monoclinic ZnFe3(P2O7)2 (P21/c); a test of r2SCAN+U's magnetic order (no splitting calculated) (remark: not an altermagnet, but too close in energy to one to be ranked); average altermagnetic splitting ⟨ΔE⟩ from HSE06 0.000 eV